Within SevenNet-0 (machine-learned potential), TaNbRu4Cu2 (I4/mmm, #139) is found to have a unit cell volume of 233.3 Å³ and a number of formula units Z of 2.
ordered Cd0.2Zn0.8S0.4Te0.6 (R3m, #160) was studied in SevenNet-l3i5 (machine-learned potential), where its unit cell volume (hexagonal axes, 30 atoms) equals 811.1 Å³.
Within SevenNet-l3i5 (machine-learned potential), CaZnSn (Cmc2_1, #36) is found to have a unit cell volume (Z = 4) of 291.2 Å³.
Within DFT (r2SCAN), CdGePSb (I2_12_12_1, #24) is found to have a unit cell volume (Z = 4) of 428.0 Å³ and a volume per atom of 26.75 Å³.
HfNbO4 (C2/m) was studied in SevenNet-0+D3(BJ) (machine-learned potential), where its unit cell volume equals 337.4 Å³ and its number of formula units Z equals 4.
Within DFT (PBEsol), HfNi2Cu3 (Cmmm, #65) is found to have a unit cell volume (Z = 2) of 153.5 Å³.
Within r2SCAN+rVV10, CsCe(BO3)(CO3) (P2/c, #13) is found to have a unit cell volume (40 atoms) of 575.6 Å³ and a volume per atom of 14.39 Å³.
LaNi5P3 (Cmcm, #63) was studied in DFT (r2SCAN), where its unit cell volume equals 481.3 Å³, its number of formula units Z equals 4 and its volume per atom equals 13.37 Å³.